Compound	Space group	Method	Calculated direct band gap [eV]	Calculated band gap including spin-orbit coupling [eV]	Calculated direct gap E_g,dir with spin-orbit coupling included [eV]
CdPuO4(OH)2	P1	HSE06 hybrid DFT	2.54	2.15	2.17